C14 LaOs2 / PBE0 / formation enthalpy: 0.00 eV atom⁻¹
RbEr(SeO3)Cl2 (P21/c) / r2SCAN / formation enthalpy: -2.25 eV atom⁻¹